First-principles data

r2SCAN meta-GGA gives TiNb2Mo3 (space group No. 65) a volume of the conventional unit cell of 196.3 Å³ and a number of formula units Z of 2. HSEsol gives Ba2EuSbO6 (space group Fm-3m) a conventional cell volume (40 atoms) of 597.6 Å³. r²SCAN+rVV10 predicts that Hg3OCl2 (space group Imma) has a conventional cell volume (24 atoms) of 571.4 Å³. PET-OMat-S (machine-learned potential) predicts that La2Cu2Cd (space group No. 71) has a conventional cell volume of 238.6 Å³ and a number of formula units Z of 2. optB88-vdW predicts that zirconium monosulfide (space group No. 129) has a volume of the conventional unit cell (4 atoms) of 72.49 Å³ and a volume per atom of 18.12 Å³. GAM gives In5AlP6 (space group C2/m) (remark: doubtful: this method may have relaxed the cell to another structure than the given one) a unit cell volume (Z = 2) of 516.5 Å³. DFT (PBEsol) predicts that GeSiN2O (space group No. 4) has a volume of the unit cell of 129.0 Å³ and a number of atoms in the cell of 10. r2SCAN meta-GGA predicts that BaNiTe3 (space group No. 14) has a volume of the conventional unit cell of 2567 Å³, a number of formula units Z of 16 and a volume per atom of 32.09 Å³.